{"formula": "Ir2Os5B7", "sg": "P-6m2", "xc": "r2SCAN, harmonic", "high-to-low edge ratio of the lowest-lying vibrational band gap at the r2SCAN level (1 if no gap opens)": 1.92, "zero-point energy (r2SCAN) [meV/atom]": 69.5, "phonon entropy at 298 K calculated with r2SCAN [J/(mol K)]": 269}
{"formula": "Al2CaO4", "sg": "P2_1", "xc": "r2SCAN, harmonic", "high-to-low edge ratio of the lowest-lying vibrational band gap at the r2SCAN level (1 if no gap opens)": 1.04, "zero-point energy (r2SCAN) [meV/atom]": 81.9, "phonon entropy at 298 K calculated with r2SCAN [J/(mol K)]": 113.4, "expt.": "Al2CaO4 (P21/c): standard entropy = 114.2 J/(mol K) (298.15 K)"}
{"formula": "ordered In0.5Al0.5Bi", "sg": "I-42d", "xc": "r2SCAN+rVV10, harmonic", "high-to-low edge ratio of the lowest-lying vibrational band gap at the r2SCAN level (1 if no gap opens)": 1.28, "zero-point energy (r2SCAN) [meV/atom]": 24.5, "phonon entropy at 298 K calculated with r2SCAN [J/(mol K)]": 88.4}
{"formula": "HfAgCsSe2S", "sg": "P2_1/m", "xc": "r2SCAN+rVV10, harmonic", "high-to-low edge ratio of the lowest-lying vibrational band gap at the r2SCAN level (1 if no gap opens)": 1.07, "zero-point energy (r2SCAN) [meV/atom]": 24.9, "phonon entropy at 298 K calculated with r2SCAN [J/(mol K)]": 245.4}
{"formula": "SrCsI3", "sg": "Cmcm", "xc": "r2SCAN, harmonic", "high-to-low edge ratio of the lowest-lying vibrational band gap at the r2SCAN level (1 if no gap opens)": 1, "zero-point energy (r2SCAN) [meV/atom]": 12.0, "phonon entropy at 298 K calculated with r2SCAN [J/(mol K)]": 288.0}
{"formula": "LiCN", "sg": "Pnma", "xc": "r2SCAN, harmonic", "high-to-low edge ratio of the lowest-lying vibrational band gap at the r2SCAN level (1 if no gap opens)": 1.08, "zero-point energy (r2SCAN) [meV/atom]": 88.2, "phonon entropy at 298 K calculated with r2SCAN [J/(mol K)]": 66.9}
{"formula": "PdTa", "sg": "P4/nmm", "xc": "r2SCAN, harmonic", "high-to-low edge ratio of the lowest-lying vibrational band gap at the r2SCAN level (1 if no gap opens)": 1, "zero-point energy (r2SCAN) [meV/atom]": 25.7, "phonon entropy at 298 K calculated with r2SCAN [J/(mol K)]": 73.8}
{"formula": "ordered MgSe0.2S0.8", "sg": "R3m", "xc": "r2SCAN, harmonic", "high-to-low edge ratio of the lowest-lying vibrational band gap at the r2SCAN level (1 if no gap opens)": 1.04, "zero-point energy (r2SCAN) [meV/atom]": 44.1, "phonon entropy at 298 K calculated with r2SCAN [J/(mol K)]": 53.2}